[DFT (PBEsol)] TiFe4Ga (F-43m): 300 K current-weighted mean free path of conduction electrons = 5.6 nm, current spin polarization (majority spin positive) = 14 %
[DFT (PBEsol)] Mn2GaAl (Pmmm, orthorhombic): 300 K current-weighted mean free path of conduction electrons = 10 nm, abs((j_↑ − j_↓)/(j_↑ + j_↓)) = 0.0 %